CsBaCaH3S in P4/nmm / HSEsol / unit-cell volume (Z = 2): 319.1 Å³
InScBi in P4/nmm / LDA / volume of the conventional unit cell (6 atoms): 150.9 Å³
Fe7Mn3 in P3m1 / PBEsol / conventional cell volume: 99.40 Å³ / number of formula units Z: 1 / volume per atom: 9.940 Å³
CaHgO2 in P63/mmc / MS0 / cell volume V: 141.8 Å³ / number of formula units Z: 2
CdZnS2 in P63mc / Stillinger-Weber (force field) / unit cell volume: 177.2 Å³ / number of formula units Z: 2
LaAu2ZnSi in I-4m2 / r2SCAN / volume of the unit cell (10 atoms): 203.3 Å³
Ba5P4 in Pnma / CHGNet 0.3.0+D3(BJ) (machine-learned potential) (remark: doubtful) / unit cell volume: 1143 Å³ / number of atoms in the cell: 36
VMoSi in Pnma / PET-OMat-S (machine-learned potential) / cell volume (12 atoms): 172.3 Å³ / volume per atom: 14.36 Å³
AuAlSe2 in C2/m / r²SCAN+SOC / volume of the unit cell: 182.9 Å³ / number of atoms in the cell: 8
Zn3In2Se6 in P3m1 / r²SCAN+rVV10 / unit-cell volume (Z = 1): 270.2 Å³ / volume per atom: 24.56 Å³
NaLuSe2 in R-3m / r2SCAN / unit-cell volume (hexagonal axes, 12 atoms): 294.3 Å³
CsScSeTe in R3m / PBEsol / unit cell volume (hexagonal axes, Z = 3): 373.3 Å³